Calculated properties

FeTi6N4 (Cmcm) | r²SCAN | reflectance at 450 nm 50 % | reflectance at 550 nm 52 % | reflectance at 633 nm 55 % | reflectance at 650 nm 56 %
CaAu2Zn4 (P42/mnm) | r²SCAN | volume-normalized absorption cross section of a small nanosphere in water (400–700 nm) 14 μm²/μm³ | volume-normalized absorption cross section of a small nanosphere in water (700–1350 nm) 4.4 μm²/μm³